First-principles data

| Crystal | Space group | Case | Theory | Remark | Result | experiment |
|---|---|---|---|---|---|---|
| cubic InIr2Zn | Fm-3m, cubic | - | r2SCAN | - | nearest neighbours (Ir–In) 2.70 Å; nearest neighbours (Ir–Zn) 2.70 Å | - |
| monoclinic FH2O7SbSrTe | P21/c, monoclinic | - | r2SCAN | - | net magnetic moment 0.0 μB/atom | - |
| cubic Ir7Ru | Fm-3m, cubic | - | BEEF-vdW | - | lowest optical phonon at the zone centre (negative if imaginary) 103.6 cm⁻¹ | - |
| alpha-GaLi5O4 | - | at T = 600 K | r2SCAN | - | frequency below which heat is carried (50%) 73 cm-1; frequency below which heat is carried (90%) 128 cm-1 | - |
| cubic GeMnV6 | Pm-3, cubic | - | r2SCAN | - | permittivity at 633 nm (ε1) -6.2; permittivity at 633 nm (ε2) 29 | - |
| CuZn2AlSe4 | I-4 | - | r2SCAN | - | shear modulus 31 GPa; Young's modulus 80 GPa | - |
| monoclinic Fe2PS3 | Pm, monoclinic | - | r2SCAN | - | largest spin moment within a sphere 0.95 μB | - |
| 1T-SiTe2 | P-3m1 | - | r²SCAN+rVV10 | - | plasma frequency 3.43 eV; rms Fermi velocity 4.89 ×10⁵ m/s; resistivity times mean free path 23.3 ×10⁻¹⁶ Ω m²; lowest plasma frequency 1.66 eV; highest plasma frequency 4.04 eV; resistivity times mean free path along best axis 17.0 ×10⁻¹⁶ Ω m² | - |
| trigonal BaBi2O6 | P-31m, trigonal | - | PBEsol | - | lowest optical phonon at the zone centre (negative if imaginary) 84.61 cm⁻¹; mean electronic relative permittivity 4.386; mean lattice thermal conductivity at 300 K 3.719 W/(m K); lattice thermal conductivity across the c axis at 300 K 4.354 W/(m K); lattice thermal conductivity along the c axis at 300 K 2.448 W/(m K); mean lattice thermal conductivity at 300 K with a single isotope of each element 3.724 W/(m K) | - |
| orthorhombic O3Sb2 | Pccn, orthorhombic | Te substituting for Sb | HSE06 | - | transition level above valence band (+1/-3) 2.16 eV; transition level below conduction band (+1/-3) 1.03 eV | - |
| monoclinic C6MoNb2TaTi2 | C2, monoclinic | (001)-plane biaxial strain: -1.5%, cell clamped out of plane | r2SCAN | - | lowest optical phonon at the zone centre (negative if imaginary) 95.41 cm⁻¹ | - |
| CuAl6(PO4)4(OH)8·4H2O | P-1 | - | r²SCAN+U | - | mean Bader basin volume (Cu) 9.7 Å³; mean Bader basin volume (Al) 3.2 Å³; mean Bader basin volume (H) 1.6 Å³; mean Bader basin volume (P) 2.7 Å³; mean Bader basin volume (O) 14.0 Å³ | - |
| orthorhombic IrO5Ra2 | Pnma, orthorhombic | - | r2SCAN | without scattering by spins | lattice thermal conductivity along a at 300 K by the Boltzmann equation in r2SCAN 1.41 W/(m K); lattice thermal conductivity along b at 300 K by the Boltzmann equation in r2SCAN 2.36 W/(m K); lattice thermal conductivity along c at 300 K by the Boltzmann equation in r2SCAN 1.08 W/(m K); mean lattice thermal conductivity with one isotope of each element at 300 K by the Boltzmann equation in r2SCAN 1.62 W/(m K); lattice thermal conductivity in its best direction at 300 K by the Boltzmann equation in r2SCAN 2.36 W/(m K) | - |
| Fm-3m CaF2(110) on R-3 MgTiO3(01-12) | - | - | r²SCAN+rVV10 with HSE06 band edges | - | valence offset (film less substrate) -2.30 eV; conduction offset (film less substrate) 1.93 eV | - |
| triclinic K2S3Sn | P-1, triclinic | - | r²SCAN+rVV10 | - | shear modulus 9.4 GPa; Young's modulus 24.4 GPa; Poisson ratio 0.29; density 2.78 g/cm³; hydrostatic bulk modulus 19.0 GPa; universal anisotropy index 1.4 | - |
| monoclinic AsCeClO4 | C2/m, monoclinic | - | r2SCAN | - | distance to the next valence band 0.12 eV | - |
| tetragonal As3Ni4PdY2 | P-4m2, tetragonal | - | r2SCAN | - | computed band gap 0.0 eV | - |
| wurtzite-derived GeMnN2 | - | O in an interstitial position | r2SCAN | - | volume that one added O atom takes up 1.3 Å³; change of the cell's net moment with one O atom added 0.00 μB | - |
| monoclinic CdCl5MnNa | C2/c, monoclinic | - | r²SCAN+U+rVV10 | - | energy above hull 69 meV/atom; density 2.99 g/cm³ | - |
| monoclinic HfPd2Zn2 | C2/c, monoclinic | - | r2SCAN | - | nearest neighbours (Pd–Zn) 2.68 Å; nearest neighbours (Hf–Pd) 2.75 Å | - |
| cubic KO3U | Pm-3m, cubic | - | r²SCAN+U shifted to the HSE06 gap | - | refractive index at long wavelengths 2.00; electronic permittivity 4.00; refractive index at 589 nm 2.05; Abbe number 28; onset of direct absorption at 1 per μm 5.01 eV; computed onset above band gap 1.25 eV | - |
| rhombohedral F2O2U | R-3m, rhombohedral | - | SevenNet-l3i5+D3(BJ) (machine-learned potential) | - | formation energy -3.2 eV/atom | formation enthalpy -399 kcal/mol (298 K) |
| cubic AlIn3Sb4 | P-43m, cubic | - | r²SCAN+rVV10 | - | shear modulus 24 GPa; Young's modulus 63 GPa | - |
| tetragonal Ca2Ga3GePt4 | P-4m2, tetragonal | - | r2SCAN | - | electrons per atom (filled shells, Ge 4s) 1.4; band centre from the Fermi level (filled shells, Ge 4s) -9.06 eV; electrons per atom (filled shells, Ge 4p) 2.9; band centre from the Fermi level (filled shells, Ge 4p) -3.90 eV | - |
| hexagonal GaHfNi | P-62m, hexagonal | (10-10) surface plane, top layer Ga, then Ni | r2SCAN | - | work function 4.8 eV | - |
| YMg11In | C2/m | - | r2SCAN | - | mean Bader basin volume (Y) 23.3 Å³; mean Bader basin volume (Mg) 15.0 Å³; mean Bader basin volume (In) 68.4 Å³ | - |
| tetragonal Ga5IrRu4 | P4/mmm, tetragonal | - | r2SCAN | - | permittivity at 633 nm (ε1) 1.8; permittivity at 633 nm (ε2) 6.6 | - |
| AlSb/Hg0.0625Zn0.8125Cd0.125Te heterojunction (substrate: AlSb(110)) | - | - | HSE06 + spin-orbit coupling | this method failed a lab check: barrier for electrons | electron barrier from the first layer into the second -0.233 eV | - |
| tetragonal HfMgMoO6 | P42nm, tetragonal | - | r2SCAN | - | formation energy -2.8 eV/atom | - |
| hexagonal B2PrRh3 | P6/mmm, hexagonal | - | r2SCAN | - | plasma energy 5.0 eV; root mean square Fermi speed 0.49 ×10⁶ m/s; states of both spins at Fermi level 0.54 per eV per atom; electron phonon coupling lambda 0.83; transport electron phonon coupling 0.96; phonon energy below which half of the transport coupling lies 12 meV | - |
| CoAu2Al2 | I4/mmm | on the lattice of CoCu2Al2 | PBEsol | - | density of states within about 0.2 eV of the Fermi level 0.877 states/eV per atom; spin polarisation near the Fermi level -60.33 %; largest spin moment on one atom 1.435 μB | - |
| orthorhombic SSeSn | Pmn21, orthorhombic | - | r²SCAN+rVV10 | - | nearest neighbours (Sn–S) 2.59 Å; nearest neighbours (Sn–Se) 2.69 Å | - |